| formula | space group | system | method | remark | formation energy with Fermi level in mid gap [eV] |
|---|---|---|---|---|---|
| delafossite copper(I) aluminate | R-3m, rhombohedral | vacant O site, growth conditions giving the lowest defect formation energy | r2SCAN with HSE06 band edges | further charges may be stable | 4.33 |
| Rb2Hg3S4 | Ibam, orthorhombic | Ba at the Rb position, growth conditions giving the lowest defect formation energy | r2SCAN+rVV10 with HSE06 band edges | - | 0.42 |